DFT results

Within r2SCAN, the yttrium molybdenum boride YMoB₃ (P2₁/m, monoclinic) is found to have a D(EF) of 0.20 per eV per atom.
Hf2CuAg3 (P4mm) was studied in r2SCAN, where its D(EF) equals 0.30 per eV per atom.
the lanthanum titanium germanide LaTiGe (P4/nmm, tetragonal) was studied in r2SCAN, where its D(EF) equals 0.51 per eV per atom.
Th2Ni17-type Yb₂Co₁₇ was studied in r2SCAN, where its D(EF) equals 0.99 per eV per atom.
the La-Co-Sn compound La₃Co₃Sn (P6₃/m, hexagonal) was studied in r2SCAN, where its D(EF) equals 0.73 per eV per atom.
Within r2SCAN, skutterudite LaRu₄P₁₂ is found to have a D(EF) of 0.26 per eV per atom.
Within r2SCAN, the Mg-Ir-Ag compound Mg₂IrAg₂ (I4/mmm, tetragonal) is found to have a D(EF) of 0.28 per eV per atom.
Within r2SCAN, Ni4ZnN (C2/c) is found to have a D(EF) of 0.57 per eV per atom.